Simulation summary

Cd3Mg3S2Se4 [P-3m1, #164] by DFT (PBEsol) → unit-cell volume (Z = 1) 244.7 Å³, volume per atom 20.39 Å³
TiNi2Ge [P63/mmc, #194] by DFT-LDA → unit cell volume (Z = 2) 99.73 Å³
HfCuF6 [P-3, #147] by DFT (PBEsol) → unit cell volume (Z = 3) 332.2 Å³
Sr2CrO3 [Immm] by r2SCAN meta-GGA → cell volume V (Z = 2) 177.2 Å³
LiZnN [P4/nmm, #129] by DFT (PBE) → volume of the unit cell 63.17 Å³, number of atoms in the cell 6, volume per atom 10.53 Å³
Hg2WO4 [C2/c, #15] by r2SCAN meta-GGA → volume of the unit cell 458.9 Å³, number of atoms in the cell 28, volume per atom 16.39 Å³
Sc2GaAl2N5 [I-4m2, #119] by TM → cell volume V (20 atoms) 243.9 Å³, volume per atom 12.20 Å³
BaSr2Cd3O6 [C2, #5] by HSE06 hybrid DFT → unit cell volume (Z = 2) 439.5 Å³
TiGa3 [Pm-3m, #221] by r2SCAN meta-GGA → volume of the conventional unit cell 61.66 Å³, number of atoms in the cell 4, volume per atom 15.41 Å³
LaF [C2, #5] by r2SCAN meta-GGA → unit-cell volume (Z = 78) 3385 Å³
Sc2NiGa2 [Amm2, #38] by r2SCAN meta-GGA → unit cell volume 170.5 Å³, number of atoms in the cell 10, volume per atom 17.05 Å³
ZrTiO4 [Pmn21, #31] by DFT (PBEsol) → volume of the unit cell (12 atoms) 225.3 Å³
orthorhombic SrSnO3 [Pnma, #62] by rigid-ion Morse (force field) → cell volume V 267.2 Å³, number of formula units Z 4, volume per atom 13.36 Å³
BaEuN2 [C2/m, #12] by r2SCAN+rVV10 → cell volume 342.6 Å³, number of atoms in the cell 16
CsCoTi2O6 [C2/m, #12] by r2SCAN+rVV10 → unit cell volume (40 atoms) 548.4 Å³, volume per atom 13.71 Å³
H2HgNCl [Pmma, #51] by rev-vdW-DF2 → cell volume V 152.5 Å³, number of atoms in the cell 10
Ba2NbSnO6 [P4/mmm, #123] by DFT (PBE) → unit cell volume 152.9 Å³, number of atoms in the cell 10
Ba4SrIn6 [P-6m2, #187] by r2SCAN meta-GGA → volume of the unit cell 397.0 Å³, number of atoms in the cell 11
In2BiSbSe4 [P2/m] by PET-OMAD-S (machine-learned potential) → volume of the unit cell (8 atoms) 214.5 Å³
AlSb [F-43m] by r2SCAN meta-GGA → cell volume V (Z = 4) 235.8 Å³
Sc4Ti2Zn7 [R3m] by r2SCAN meta-GGA (remark: doubtful) → volume of the conventional unit cell (hexagonal axes, Z = 3) 672.3 Å³, volume per atom 17.24 Å³
LiPd5PtCd [P4/mmm, #123] by DFT (PBEsol) → unit cell volume 117.7 Å³, number of atoms in the cell 8, volume per atom 14.71 Å³
MoNbS4 [P-6m2, #187] by rev-vdW-DF2 → unit cell volume 112.7 Å³, number of atoms in the cell 6
AcBiFe2O6 [R3] by r2SCAN+rVV10 → cell volume V (hexagonal axes) 372.6 Å³, number of formula units Z 3, volume per atom 12.42 Å³